{"compound": "LiNi2B", "space_group": "R-3m, no. 166", "method": "DFT-r2SCAN", "volume of the unit cell (hexagonal axes) [Å³]": 365.0, "number of atoms in the cell": 36}
{"compound": "RaPdO3", "space_group": "P63mc, no. 186", "method": "TM", "unit cell volume (Z = 2) [Å³]": 154.3}
{"compound": "TiGeSiO6", "space_group": "P2, no. 3", "method": "SevenNet-l3i5 (machine-learned potential)", "unit-cell volume (9 atoms) [Å³]": 153.3, "volume per atom [Å³]": 17.03}
{"compound": "Y2MgIr2", "space_group": "Immm, no. 71", "method": "DFT-r2SCAN", "conventional cell volume (Z = 2) [Å³]": 208.8, "volume per atom [Å³]": 20.88}
{"compound": "PtSe2", "space_group": "P-3m1, no. 164", "method": "vdW-DF3-opt2", "unit cell volume (Z = 1) [Å³]": 61.26, "volume per atom [Å³]": 20.42}
{"compound": "Sc4MgB6", "space_group": "Cmmm, no. 65", "method": "DFT-r2SCAN", "cell volume (Z = 2) [Å³]": 270.6}
{"compound": "AgBI4", "space_group": "P-42c", "method": "r²SCAN+rVV10", "unit cell volume [Å³]": 438.5, "number of formula units Z": 2}
{"compound": "La3Po4", "space_group": "Cmmm, no. 65", "method": "DFT-r2SCAN", "volume of the unit cell [Å³]": 576.0, "number of atoms in the cell": 14}
{"compound": "SrCa3O4", "space_group": "Cmmm, no. 65", "method": "r²SCAN+rVV10", "volume of the conventional unit cell [Å³]": 231.8, "number of formula units Z": 2, "volume per atom [Å³]": 14.49}
{"compound": "TaFeSi2", "space_group": "Pbam, no. 55", "method": "DFT-r2SCAN", "unit cell volume [Å³]": 621.1, "number of atoms in the cell": 48, "volume per atom [Å³]": 12.94}
{"compound": "HfTa3Fe5Sb4", "space_group": "R3m", "method": "DFT-r2SCAN", "cell volume (hexagonal axes) [Å³]": 652.9, "number of atoms in the cell": 39, "volume per atom [Å³]": 16.74}
{"compound": "Sc4CSb2", "space_group": "I4/mmm, no. 139", "method": "WC", "volume of the conventional unit cell (Z = 2) [Å³]": 286.6}